DFT results

When rhombohedral Sc3S (space group R-3c) is calculated with DFT (PBEsol), the unit cell volume (hexagonal axes) is 520.5 Å³, the number of atoms in the cell is 24 and the volume per atom is 21.69 Å³.

When orthorhombic PtRh3 (space group Cmmm) is calculated with PET-MAD-S 1.6 (machine-learned potential), the unit cell volume is 113.2 Å³ and the number of atoms in the cell is 8.

We ran r²SCAN+rVV10 on hexagonal K3AsI (space group P63/mmc) and found that its unit cell volume (10 atoms) is 406.2 Å³ and its volume per atom is 40.62 Å³.

We ran r²SCAN+rVV10 on monoclinic C6H9NO6 (space group Cc) and found that its unit cell volume (88 atoms) is 726.0 Å³ and its volume per atom is 8.250 Å³.

When fcc Co is calculated with r²SCAN+rVV10, the unit cell volume (4 atoms) is 42.92 Å³.

We ran SOGGA on orthorhombic LaMnSi2 (space group Cmcm) and found that its unit cell volume is 284.1 Å³ and its number of formula units Z is 4.

We ran r2SCAN meta-GGA on orthorhombic RbAlO2 (space group Pbca) and found that its unit cell volume (64 atoms) is 986.2 Å³.

When BaPtTe2 (space group P4/mbm) is calculated with r2SCAN meta-GGA, the unit cell volume is 249.8 Å³, the number of atoms in the cell is 8 and the volume per atom is 31.23 Å³.

When rhombohedral Mo3N2 (space group R-3c) is calculated with DFT (PBEsol), the unit cell volume (hexagonal axes, 30 atoms) is 333.8 Å³.

We ran r²SCAN+rVV10 on Sr2TbAlSe5 (space group Cmc21) and found that its unit cell volume is 962.6 Å³ and its number of formula units Z is 4.

When trigonal TaNi2P2 (space group P-3m1) is calculated with PET-OMat-S (machine-learned potential), the unit cell volume (Z = 1) is 68.05 Å³.

When hexagonal Zr2CdC (space group P63/mmc) is calculated with r2SCAN meta-GGA, the unit cell volume is 147.1 Å³ and the number of formula units Z is 2.

When cubic Ru2FeSn (space group Fm-3m) is calculated with r2SCAN meta-GGA, the unit cell volume is 236.6 Å³ and the number of atoms in the cell is 16.

We ran r²SCAN+D3(BJ) on monoclinic SiC3N4 (space group Pm) and found that its unit cell volume (Z = 1) is 59.15 Å³.

We ran HSE06 hybrid DFT on GaAl3As4 (space group P-43m) and found that its unit cell volume is 183.2 Å³ and its number of atoms in the cell is 8.

We ran r2SCAN meta-GGA on RbLaF4 (space group Pnma) and found that its unit cell volume (Z = 4) is 402.5 Å³.